Calculated properties

Formula & Space group & Theory & Hydrogen adsorption energy predicted by a machine-learning interatomic potential on a structure optimised by the potential rather than by DFT [eV] \\
\hline
AlIr3Y3 (010) surface & Cmcm & learned potential, on a structure that it relaxed and DFT didn't & -0.91 \\